Simulation summary

Calculations on orthorhombic magnesium fluoride MgF₂ [Cmce, no. 64] with r²SCAN yield a density of 2.84 g/cm³, an energy above competing phases of 130 meV/atom and a cohesive energy of 4.86 eV/atom. When MgF2 (P42/mnm) is measured, the density is 3.127 g/cm³ (298 K) and the cohesive energy is 1471 kJ/mol (atomization energy of the solid). Calculations on trigonal indium gallium telluride InGaTe [P3m1, no. 156] with r²SCAN yield a density of 6.28 g/cm³, an energy above competing phases of 134 meV/atom, a cohesive energy of 2.69 eV/atom and a states at Fermi level of 0.29 per eV per atom. With r²SCAN+rVV10, we obtain for a-Se₅₄Ge₄₆ (remark: a learned potential made the glass) a density of 4.67 g/cm³. Calculations on BaMoPO6 [P312] with r²SCAN yield a density of 4.860 g/cm³, a mean distance to the nearest neighbour of 1.855 Å, a lattice constant a of 5.009 Å, a lattice constant c of 5.664 Å and a mean distance from the P site to its 6 nearest neighbours of 1.719 Å.